Computed values

Within r2SCAN+rVV10, ScSe(100)/Sb<sub>2</sub>S<sub>3</sub>(101), coincidence cell 2 is found to have a minimum interfacial distance of 2.47 Å and an interfacial dipole of -1.71 eV. F-43m CuCl(110) on R3c BiAlO3(11-20) was studied in r2SCAN+rVV10, where its minimum interfacial distance equals 1.85 Å. ScB<sub>2</sub>(10-11)/CaS(100) was studied in r2SCAN+rVV10, where its minimum interfacial distance equals 2.00 Å and its interfacial dipole equals 1.57 eV. hexagonal NbN(10-11)/BaCu<sub>2</sub>S<sub>2</sub>(100) was studied in r2SCAN+rVV10, where its minimum interfacial distance equals 2.01 Å and its interfacial dipole equals -0.62 eV. Cu(110)/CuBSe<sub>2</sub>(110) was studied in r2SCAN+rVV10, where its minimum interfacial distance equals 2.09 Å and its interfacial dipole equals -0.13 eV. TaSi<sub>2</sub>(0001)/GaF<sub>3</sub>(0001) was studied in r2SCAN+rVV10, where its minimum interfacial distance equals 1.66 Å and its interfacial dipole equals -3.17 eV. Within r2SCAN+rVV10, V<sub>2</sub>GaC(0001)/TiO<sub>2</sub>(101) [I4<sub>1</sub>/amd] is found to have a minimum interfacial distance of 1.84 Å and an interfacial dipole of -0.205 eV. Within r2SCAN+rVV10, V<sub>3</sub>B<sub>2</sub>(100)/InGaZnO<sub>4</sub>(11-20) is found to have a minimum interfacial distance of 1.91 Å and an interfacial dipole of -0.49 eV. Within r2SCAN+rVV10, Lu<sub>2</sub>WO<sub>6</sub>(001)/AlSb(110) is found to have a minimum interfacial distance of 1.73 Å and an interfacial dipole of -1.36 eV. P63/mmc PdTe(10-10) on R-3m NaN3(01-12) was studied in r2SCAN+rVV10, where its minimum interfacial distance equals 3.32 Å and its interfacial dipole equals 0.416 eV. Fe<sub>3</sub>Al<sub>2</sub>Si<sub>4</sub>(001)/MgCN<sub>2</sub>(01-12) was studied in r2SCAN+rVV10, where its minimum interfacial distance equals 1.85 Å and its interfacial dipole equals 1.49 eV. Within r2SCAN+rVV10, Ti<sub>3</sub>InN(111)/Bi<sub>2</sub>TeO<sub>6</sub>(110) is found to have a minimum interfacial distance of 1.78 Å and an interfacial dipole of 0.13 eV. Within r2SCAN+rVV10, I-4 Ni3P(110) on Pm-3m BaZrO3(100) is found to have a minimum interfacial distance of 2.03 Å and an interfacial dipole of 1.66 eV. Ni(100)/Ba<sub>3</sub>GeO(010) was studied in r2SCAN+rVV10, where its minimum interfacial distance equals 1.96 Å and its interfacial dipole equals 2.60 eV. Within r2SCAN+rVV10, Ra(100)/AlGaAs<sub>2</sub>(001) [zincblende (100)] is found to have a minimum interfacial distance of 3.08 Å and an interfacial dipole of -2.16 eV. Mo<sub>3</sub>Ge(110)/InP(110) was studied in r2SCAN+rVV10, where its minimum interfacial distance equals 2.39 Å and its interfacial dipole equals -0.70 eV.